DFT results

- La2Ag2GeSi (P-6m2): DFT (r2SCAN) (remark: metallic, and in good metals electrons carry most of the heat) ratio of bulk to shear moduli (K/G) 1.79, speed of longitudinal sound waves 4.45 km/s, vt 2.52 km/s, mean sound velocity vm 2.80 km/s, Debye temperature θD 289 K, minimum lattice thermal conductivity 0.64 W m-1 K-1
- La3Ni6Sb5 (Pmmn): DFT (r2SCAN) electronic DOS at the Fermi energy 0.64 per eV per atom
- gold(I) bromide (AuBr) (No. 63), no spin: r2SCAN+rVV10 density 8.35 g cm⁻³, E_coh 2.68 eV atom⁻¹; vs measured: AuBr (phase not stated): density 7.9 g/cm³, cohesive energy 122.3 kcal/mol (298 K)
- C1 Ru3 Th1 (No. 221): DFT (r2SCAN) intraband plasma frequency 4.75 eV, RMS Fermi velocity 5.83 ×10⁵ m/s, product of resistivity and mean free path 13.5 ×10⁻¹⁶ Ω m²
- Ge1 O6 Zr2 (No. 150): DFT (r2SCAN) area-weighted mean surface energy from the Wulff construction 1.38 J m-2, Wulff area ratio A_{hkl}/A_total for the dominant form 63 %, flatness of the equilibrium crystal habit 1.01, elongation of the crystal's equilibrium form 1, sphericity (Wulff construction) 0.96, formation energy of a 5-nanometer particle -2.934 eV atom⁻¹
- α-NaMnO2 (C2/m): r2SCAN+U per-axis rms displacement of Na atoms from equilibrium at 0 K 0.059 Å, per-axis rms displacement of Mn atoms from equilibrium at 0 K 0.039 Å, per-axis rms displacement of O atoms from equilibrium at 0 K 0.055 Å
- triclinic copper tungstate: DFT (r2SCAN) elastic constant C45 5.6 GPa, elastic constant C46 0.9 GPa, elastic constant C56 -2.5 GPa
- Ca1 O2 Sc1 (No. 166), (10-14) slab: DFT (r2SCAN) WF 3.1 eV
- CaAl2Te4 (P4/nbm), electrons: r2SCAN with spin–orbit coupling thermopower at 600 K for a doping level of 1e+18 cm⁻³ -463 uV/K, thermopower at 600 K for a doping level of 1e+19 cm⁻³ -275 uV/K, thermopower at 600 K for a doping level of 1e+20 cm⁻³ -129 uV/K
- Fe1 O12 P3 Sr2 (No. 15): r2SCAN+U m* of holes at 5° from the c-axis 3.0 m₀, hole eff. mass (b direction) 11 m₀, hole effective mass mh* at 5° from the (100) normal 12 m₀
- Hf5MoZn4 (P4/mmm): DFT (r2SCAN) electric field gradient Vzz at Mo 11.2 ×10²¹ V/m², asymmetry parameter of the electric field gradient at Mo 0.00, magnitude of the Mo quadrupole coupling constant 5.95 MHz, highest NQR transition frequency for Mo 1.78 MHz
- Li1 Pb1 Rb1 Se2 (No. 12): r2SCAN+rVV10 shifted to the HSE06 gap principal refractive index at 589 nm (axis inclined 37° to c) 2.45, RI at 589 nm (along b) 2.55, refractive index at 589 nm for light polarized at 34° to a 2.71
- Ga4 La3 Rh4 (No. 217): DFT (r2SCAN) N_5d(EF) of La in states/(eV·La atom) 0.79, N_4f(EF) of La in states/(eV·La atom) 0.11, N_4d(EF) of Rh in states/(eV·Rh atom) 0.44, N_4s(EF) of Ga in states/(eV·Ga atom) 0.055, N_4p(EF) of Ga in states/(eV·Ga atom) 0.50
- As4 Ge1 Si1 Zn2 (No. 82): DFT (r2SCAN) largest phonon frequency in the Brillouin zone 399 cm^-1, highest LO phonon frequency at Γ 391 cm^-1, mean phonon frequency 196 cm^-1, Debye temperature θD from the average phonon frequency 376 K, largest gap in the vibrational density of states (VDOS) 96 cm^-1, vibrational zero-point energy 36.4 meV per atom
- C10H7BF2N2O2 (No. 2): r2SCAN+rVV10 E_form -0.5 eV atom⁻¹
- Cu4 Ga1 Pu1 (No. 65): DFT (r2SCAN) density 10.26 g cm⁻³, energy above the lowest-energy combination of other phases -12 meV per atom, E_coh 3.81 eV atom⁻¹, density of states at the Fermi level 0.61 per eV per atom
- Cl6 Hg1 Np1 Rb2 (No. 148): r2SCAN+rVV10 m(Np) 2.87 μ_B
- In1 La14 Mg1 (No. 123), (100) slab, top layer La3Mg, then 4 La: DFT (r2SCAN) WF 2.8 eV
- Al5 Ba1 Pd3 (No. 63): DFT (r2SCAN) n(Ba 5p) per atom summed over filled states 6.0, occupied Ba 5p band center relative to the Fermi level -13.42 eV, n(Pd 4d) per atom summed over filled states 9.4, occupied Pd 4d band center relative to the Fermi level -3.87 eV, n(Al 3p) per atom summed over filled states 2.2, occupied Al 3p band center relative to the Fermi level -3.30 eV
- Eu2Os3B5 (C2): DFT (r2SCAN) unscreened plasma energy of the conduction electrons 1.48 eV, lowest principal unscreened plasma frequency 1.03 eV, lowest volume plasmon energy Ep 15.53 eV, solar energy absorption of an opaque layer 56 %, visible light transmittance of a 10 nm film 32 %, hyperbolic bandwidth 0.00 eV
- SrLa4Al5 (P4/mmm): DFT (r2SCAN) N_4d(EF) of Sr in states/(eV·Sr atom) 0.66, N_5d(EF) of La in states/(eV·La atom) 0.49, N_4f(EF) of La in states/(eV·La atom) 0.065, N_3p(EF) of Al in states/(eV·Al atom) 0.28
- thallium cobalt trichloride (TlCoCl3) (No. 194), -1.6% biaxial strain in the (10-10) plane: DFT (r2SCAN) (remark: doubtful: the cells may be in different spin or electronic states, so their differences needn't come from the stated change) lowest ω_opt(Γ) (< 0 if imaginary) -284.5 cm^-1
- Pd7Ag4 (C2/m): DFT (r2SCAN) average of the 12 shortest interatomic distances from the Pd site 2.804 Å
- In1 Pd2 Se3 (No. 164): DFT (r2SCAN) N_4d(EF) of Pd in states/(eV·Pd atom) 0.37, N_5s(EF) of In in states/(eV·In atom) 0.11, N_5p(EF) of In in states/(eV·In atom) 0.28, N_4p(EF) of Se in states/(eV·Se atom) 0.34
- Al2 Pd1 (No. 225): DFT (r2SCAN) (remark: metallic, and in good metals electrons carry most of the heat) κe (Wiedemann–Franz, 300 K) 120 W m-1 K-1, ratio of bulk to shear moduli (K/G) 3.20, speed of longitudinal sound waves 5.75 km/s, vt 2.70 km/s, mean sound velocity vm 3.04 km/s, Debye temperature θD 351 K, minimum lattice thermal conductivity 0.93 W m-1 K-1
- AgCu2PS4 (I-42m), As on S's site, in the growth that favours it most: r2SCAN with HSE06 band edges formation energy with the Fermi level at midgap 0.96 eV
- vanadium dioxide (VO2) (No. 62): r2SCAN+U and HSE06 static dielectric constant κ 7; vs measured: VO2 (monoclinic, P21/c): static permittivity 30 (low-temperature insulating phase, approximate)
- As1 Co2 Te2 (No. 194): DFT (PBEsol) E_form -0.3 eV atom⁻¹
- Cd1 Mg1 S1 Se1 (No. 160), hole-type charge carriers: r2SCAN with spin–orbit coupling maximum S²σ/τ at 300 K 5.6 ×10¹⁰ W/(m K² s), maximum S²σ/τ at 600 K 18 ×10¹⁰ W/(m K² s), maximum S²σ/τ at 900 K 33 ×10¹⁰ W/(m K² s)
- Pb3ZnSTe3 (R3m): hybrid DFT (HSE06) elastic tensor component C13 19.73 GPa, elastic tensor component C33 56.55 GPa, elastic tensor component C44 0.59 GPa, VRH Poisson's ratio 0.431
- Bi1 Nd1 Sb4 Sc4 (No. 87), face: (0 0 1): DFT (r2SCAN) area-weighted mean surface energy from the Wulff construction 0.54 J m-2, Wulff area ratio A_{hkl}/A_total for the dominant form 63 %, flatness of the equilibrium crystal habit 1.16, elongation of the crystal's equilibrium form 1, sphericity (Wulff construction) 0.80, formation energy of a 5-nanometer particle -0.952 eV atom⁻¹
- Ag3 Ba4 Pd1 (No. 25), Au_Pd center, 1 in 4: rev-vdW-DF2 substitutional energy -0.5 eV